r2SCAN+U shifted to the HSE06 gap predicts that RaSrBiFeO6 in #216 has a zero-frequency electronic refractive index of 2.38, a high-frequency dielectric constant ε∞ of 5.67, a refractive index at a wavelength of 589 nm of 2.76, a direct absorption edge (α = 1 μm⁻¹) of 2.13 eV, a theoretical offset of the absorption onset above the band gap of 0.98 eV and a direct absorption edge (α = 10 μm⁻¹) of 2.55 eV. r2SCAN meta-GGA predicts that RuRhAl2 in #123 has a 4d-projected local density of states at the Fermi level per eV per ruthenium atom of 0.55, a 4d-projected local density of states at the Fermi level per eV per rhodium atom of 0.28 and a 3p-projected local density of states at the Fermi level per eV per aluminum atom of 0.12. HSE06 hybrid DFT gives P substituting for Hf in melt-quenched amorphous O0.6667Hf0.1667Si0.1667 (mean over sites) (remark: this method missed its lab check; a learned potential made the glass; often inside a band) an E_vert(0→+1) referenced to the valence band maximum of 0.18 eV and a vertical charge transition level below the CBM, charge 0 to +1 of 5.76 eV. r2SCAN+rVV10 gives TiGe2(111) on top of LaScO3(111) a shortest interatomic distance across the interface of 1.87 Å and an interface dipole potential of 1.92 eV. r2SCAN meta-GGA predicts that Ti2Ni2InSb in I-42d (at 300 K) has a lattice thermal conductivity κL of 14 W m⁻¹ K⁻¹, a lattice thermal conductivity κl in the absence of isotopic disorder of 14 W m⁻¹ K⁻¹, a κ_lat (grain size 100 nm) of 7.2 W m⁻¹ K⁻¹, a thermal diffusivity of the lattice of 6.4 mm²/s, an isochoric volumetric heat capacity of 2.23 MJ/(m³ K) and a heat-capacity-weighted anharmonic phonon linewidth as a percentage of frequency of 0.62. r2SCAN+rVV10 shifted to the HSE06 gap gives Cu2TeI4 in #87 a zero-frequency electronic refractive index of 2.79, a high-frequency dielectric constant ε∞ of 7.80, a refractive index at a wavelength of 589 nm of 3.54, a long-wavelength Δn of 0.701, a birefringence Δn at 589 nm of 1.296 and a direct absorption edge (α = 1 μm⁻¹) of 2.17 eV. r2SCAN meta-GGA gives LaScTeO6 in #163 an ab-plane hole mass of 3.6 m_e and a c-axis hole mass mh,c of 6.1 m_e. r2SCAN meta-GGA predicts that Lu2Si2O7 in C2/m has an effective mass of holes at 35° to the a-axis of 2.2 m_e, a hole effective mass at 35 degrees from the direction perpendicular to the ab plane of 5.0 m_e and a b-axis hole effective mass of 6.1 m_e. r2SCAN shifted to the HSE06 gap predicts that Na2Rh2NpS6 in #12 has a theoretical offset of the absorption onset above the band gap of 0.35 eV, a direct absorption edge (α = 10 μm⁻¹) of 2.83 eV, a 589 nm absorption coefficient due to k-conserving transitions of 0.00 per μm and a theoretical maximum power conversion efficiency of a 0.5 μm thick solar cell from direct absorption of 13.3 %. r2SCAN meta-GGA gives Zr2Co3 in #71 a first-neighbor distance r(Co–Co) of 2.31 Å and a distance between the nearest zirconium and cobalt atoms of 2.71 Å. r2SCAN+rVV10 gives Sr3GeSe4 in Pmm2 a VB1–VB2 splitting of 0.84 eV. r2SCAN+U gives MgFe2F6 in #58 a distance between the nearest magnesium and fluorine atoms of 1.97 Å and a distance between the nearest iron and fluorine atoms of 2.02 Å. r2SCAN meta-GGA predicts that Ni5GaSe2 in #139 has a theoretical Eg of 0.0 eV. r2SCAN meta-GGA predicts that Y3Sc2Al3O12 in #230 (at 600 K) has a lattice thermal conductivity κL of 3.5 W m⁻¹ K⁻¹, a lattice thermal conductivity κl in the absence of isotopic disorder of 3.5 W m⁻¹ K⁻¹, a κ_lat (grain size 100 nm) of 2.8 W m⁻¹ K⁻¹, a thermal diffusivity of the lattice of 1.1 mm²/s, an isochoric volumetric heat capacity of 3.22 MJ/(m³ K) and a heat-capacity-weighted anharmonic phonon linewidth as a percentage of frequency of 3.3. r2SCAN meta-GGA predicts that V3Al in #123 has a lightness in the CIE L*a*b* color space of 79, a color coordinate a* of 1, a CIELAB b* of 1 and a CIELAB chroma C* of 1. r2SCAN with spin–orbit coupling predicts that electrons in BaGa2Se2S2 in Cccm has a highest power factor normalised by the relaxation time at room temperature with a Seebeck coefficient of magnitude no less than 100 microvolts per K of 2.7 ×10¹⁰ W/(m K² s), a highest power factor normalised by the relaxation time at 600 K with a Seebeck coefficient of magnitude no less than 100 microvolts per K of 8.1 ×10¹⁰ W/(m K² s) and a highest power factor normalised by the relaxation time at 900 K with a Seebeck coefficient of magnitude no less than 100 microvolts per K of 18 ×10¹⁰ W/(m K² s).